Calculated properties

Compound; Symmetry; System; Functional; Remark; Result
orthorhombic dichromium boride; -; (001) plane strained biaxially by +2.4%; PBEsol+DMFT; -; "largest paramagnetic-state d-shell local moment at long times 0.234 Bohr magnetons; largest instantaneous d-shell magnetic moment 1.940 Bohr magnetons; m*/m_band 1.270"
Na2AuCoO4 (sodium gold cobalt oxide); Cm; +1.5% biaxial strain in (100), no Poisson relaxation; PBEsol+DMFT; -; "largest paramagnetic-state d-shell local moment at long times 2.009 Bohr magnetons; largest instantaneous d-shell magnetic moment 2.180 Bohr magnetons"
intermetallic RhCo2Ni; Pmm2; (001) plane strained biaxially by +1.5%; PBEsol+DMFT; -; "largest paramagnetic-state d-shell local moment at long times 0.971 Bohr magnetons; largest instantaneous d-shell magnetic moment 1.694 Bohr magnetons; m*/m_band 2.285"
RhMnNi2Se8 (rhodium manganese nickel selenide); C2/m; -; PBEsol+DMFT; not the ground state; "largest paramagnetic-state d-shell local moment at long times 3.147 Bohr magnetons; largest instantaneous d-shell magnetic moment 3.390 Bohr magnetons; m*/m_band 1.755"